| Crystal | Symmetry | System | Functional | Result |
|---|---|---|---|---|
| Ba2Ca3Bi4 | P21/c | electrons | HSE06 + spin-orbit coupling | peak thermoelectric power factor per relaxation time at room temperature 5.5 ×10¹⁰ W/(m K² s); peak thermoelectric power factor per relaxation time at 600 K 13 ×10¹⁰ W/(m K² s); peak thermoelectric power factor per relaxation time at 900 K 16 ×10¹⁰ W/(m K² s) |
| CdHfSb | P4/nmm | - | PBEsol | lowest q = 0 optical phonon frequency ν_opt (minus sign if imaginary) 69.67 cm-1 |
| VAu₄ | No. 87 | - | r2SCAN | mean vibrational wavenumber of the V sublattice 176 cm-1; mean vibrational wavenumber of the Au sublattice 91 cm-1 |
| BaCuO₂(O₂) | No. 2 | - | r2SCAN | hull distance 83 meV per atom; cohesive energy of the solid 4.17 eV/atom; crystal density 4.91 g/cc |
| CuNb2Sb3 | P-4m2 | - | PBEsol | single-crystal elastic constant C33 246.1 GPa; single-crystal elastic constant C44 86.42 GPa; Poisson's ratio (Hill) 0.247; longitudinal acoustic velocity (polycrystalline average) 5.274 km/s; transverse acoustic velocity vT in polycrystalline form 3.057 km/s; θD from elastic constants 376.5 K |
| LiAgGeF₆ | No. 163 | - | r2SCAN | Ag 4d electron count per atom (filled states) 10; mean energy of the filled silver 4d states measured from the valence band edge -0.54 eV; Ge 4s electron count per atom (filled states) 0.5; mean energy of the filled germanium 4s states measured from the valence band edge -9.13 eV; Ge 4p electron count per atom (filled states) 0.7; mean energy of the filled germanium 4p states measured from the valence band edge -6.44 eV |
| Ba₃Ag₂Ga₄ | No. 12 | - | r2SCAN | Ba-5d N(EF) per eV per Ba atom 0.52; Ag-4d N(EF) per eV per Ag atom 0.063; Ga-4s N(EF) per eV per Ga atom 0.030; Ga-4p N(EF) per eV per Ga atom 0.58 |
| L12 ZrIr₃ | No. 221 | - | r2SCAN | Bader partial charge averaged over Zr sites 1.86 e; Bader partial charge averaged over Ir sites -0.62 e |